DFT results

Task: estimate the EAM (force field) result for tetragonal FeCo4 in I4/mmm.
Answer: conventional cell volume (Z = 2) 112.4 Å³

Q: What does r²SCAN give for tetragonal TiTa3C4 in I4/mmm?
A: The unit cell volume (16 atoms) is 174.1 Å³.

Q: What does PET-OMat-S (machine-learned potential) give for orthorhombic Ti2ZnSn in Pmmm?
A: The unit-cell volume (Z = 1) is 69.91 Å³.

Q: What does r²SCAN give for rhombohedral HgIn4Sb4S in R3m?
A: The conventional cell volume (hexagonal axes) is 1008 Å³ and the number of formula units Z is 3.

Task: estimate the r2SCAN+rVV10 result for monoclinic MoAs2Te2O10 in C2/c.
Answer: volume of the unit cell 903.6 Å³, number of formula units Z 4 and volume per atom 15.06 Å³

Task: estimate the MACE-MPA-0 (machine-learned potential) result for trigonal Mo2Fe2NiSi4 in P3m1.
Answer: unit-cell volume (9 atoms) 125.2 Å³

Q: What does r2SCAN+rVV10 give for rhombohedral Pb3Bi2Te6 in R-3m?
A: The unit cell volume (hexagonal axes) is 1139 Å³, the number of atoms in the cell is 33 and the volume per atom is 34.51 Å³.

Q: What does r2SCAN+rVV10 give for PbH3SBr3 in Cm?
A: The conventional cell volume is 733.4 Å³, the number of formula units Z is 4 and the volume per atom is 22.92 Å³.

Task: estimate the PBEsol result for tetragonal Pt8Ag in I4/mmm.
Answer: unit cell volume 272.5 Å³ and number of atoms in the cell 18

Task: estimate the PBEsol result for orthorhombic Fe2CoPd in Cmmm.
Answer: volume of the conventional unit cell 96.74 Å³ and number of atoms in the cell 8

Task: estimate the LDA result for monoclinic Ge4SSeTe2 in Pm.
Answer: unit-cell volume 193.5 Å³ and number of atoms in the cell 8

Task: estimate the r²SCAN result for hexagonal Zr4C2BiP in P-6m2.
Answer: unit cell volume (Z = 1) 138.4 Å³

Q: What does r2SCAN-L give for Zn2C in P-3m1?
A: The unit cell volume (Z = 1) is 38.55 Å³ and the volume per atom is 12.85 Å³.

Task: estimate the PBEsol result for monoclinic lead orthogermanate in P21/c.
Answer: unit cell volume (Z = 4) 443.3 Å³ and volume per atom 15.83 Å³

Q: What does PET-MAD-S 1.6 (machine-learned potential) give for ZnGeN2 in R3m?
A: The volume of the conventional unit cell (hexagonal axes) is 138.3 Å³, the number of formula units Z is 3 and the volume per atom is 11.52 Å³.

Q: What does LDA give for CsNaZnO2 in C2/c?
A: The unit cell volume is 315.3 Å³ and the number of formula units Z is 4.

Task: estimate the PBEsol result for zircon-type thorium germanate.
Answer: cell volume (Z = 4) 342.1 Å³ and volume per atom 14.25 Å³

Task: estimate the HSE06 result for Fe3Pt4Si in I4/mmm.
Answer: volume of the unit cell (16 atoms) 227.0 Å³

Q: What does PET-MAD-S 1.6 (machine-learned potential) give for monoclinic In2Ga3AlP6 in Cm?
A: The unit-cell volume is 529.4 Å³ and the number of atoms in the cell is 24.

Q: What does r2SCAN+rVV10 give for cubic Cs4SnGe3Br12 in Im-3m?
A: The unit-cell volume is 1378 Å³, the number of formula units Z is 2 and the volume per atom is 34.45 Å³.

Task: estimate the HSE06+D3 result for orthorhombic Al2SbAs in Pmc21.
Answer: unit-cell volume (8 atoms) 199.9 Å³ and volume per atom 24.99 Å³

Task: estimate the HSE06 result for rhombohedral CsErS2 in R-3m.
Answer: conventional cell volume (hexagonal axes) 344.6 Å³, number of atoms in the cell 12 and volume per atom 28.72 Å³

Q: What does r²SCAN give for tetragonal CdAl2GeN4 in I-42m?
A: The unit cell volume (Z = 2) is 186.6 Å³.

Q: What does HISS give for Mo5Pt in Cmmm?
A: The unit cell volume is 183.2 Å³ and the number of atoms in the cell is 12.